Simulation summary

Crystal  Symmetry  Case  experiment  Functional  Remark  Result
tetragonal YCu6Ge2  P4/mmm, no. 123  -  -  r2SCAN  -  nearest neighbours (Cu–Ge) 2.40 Å; nearest neighbours (Cu–Cu) 2.49 Å; nearest neighbours (Y–Ge) 3.11 Å
rhombohedral Ti8C5  R-3m, no. 166  at a temperature of 600 K  -  r2SCAN  metallic, and in good metals electrons carry most of the heat; by r2SCAN, their part is 17 W/(m K) at 300 K; the lattice part leaves out scattering by electrons, so may be too high  lattice thermal conductivity (a) 22 W/(m K); lattice thermal conductivity (b) 22 W/(m K); lattice thermal conductivity (c) 13 W/(m K)
Si4GeSn3  R3m  +1% biaxial strain in the (0001) plane  -  r2SCAN+SOC  -  density of states within about 0.2 eV of the Fermi level 0.142 states/eV per atom
AlB2-type hafnium diboride  -  +1.5% (10-10) biaxial strain  -  PBEsol  -  lowest optical phonon at the zone centre (negative if imaginary) 425.4 cm⁻¹
monoclinic LiAc2PdO6  P21/c, no. 14  -  -  HSE06  -  sizes of the largest moments within atomic spheres (Pd) 0.34 μB; sizes of the largest moments within atomic spheres (O) 0.13 μB
orthorhombic Sb2SeS2  Pnma, no. 62  hole carriers  -  r2SCAN with spin–orbit coupling  The undoped crystal's own electrons and holes change the coefficient by 10 μV/K or more up to 10¹⁸ per cm³ at 600 K and up to 10¹⁹ at 900 K, and the second set's often at heavier doping and lower temperature too. Those values, of which some even have their sign reversed, hang on the gap, and on giving electrons and holes the same relaxation time. r2SCAN usually makes a gap too narrow. HSE06 gives these bands a gap of 0.73 eV  Seebeck coefficient at 300 K (doping 1e+18 per cm³) 374 μV/K; Seebeck coefficient at 300 K (doping 1e+19 per cm³) 196 μV/K; Seebeck coefficient at 300 K (doping 1e+20 per cm³) 73 μV/K; Seebeck coefficient at 300 K (doping 1e+21 per cm³) 47 μV/K
triclinic ordered Hf0.875Ti0.125O2  P-1, no. 2  -  -  r2SCAN  -  mean Bader basin volume (Hf) 9.8 Å³; mean Bader basin volume (Ti) 7.2 Å³; mean Bader basin volume (O) 12.3 Å³
rhombohedral Tl3SbS3  R3m, no. 160  -  band gap 1.48 eV (direct)  HSE06  -  calculated band gap 1.93 eV
orthorhombic KGd2CuS4  Cmcm, no. 63  -  -  r2SCAN  -  largest spin moment within a sphere 6.95 μB; best other order less best altermagnet -3.3 meV per magnetic atom
P4/mmm potassium tetrachloropalladate(II) (001)/I-42d copper indium diselenide (110) interface, coincidence cell 2  -  -  -  r2SCAN+rVV10  -  work of separation 0.347 J/m²; shortest distance across 2.64 Å; interface dipole -1.80 eV
monoclinic CrV2(PO4)3  C2/c, no. 15  -  -  r2SCAN+U  -  calculated band gap 0.95 eV
tungstenite (tungsten(IV) sulfide)  P63/mmc, no. 194  H in an interstitial position complexed with a Mo substitutional on W (H_i–Mo_W)  -  HSE06  -  net spin moment (charge +1) 0 μB; net spin moment (charge 0) 1 μB; net spin moment (charge -1) 0 μB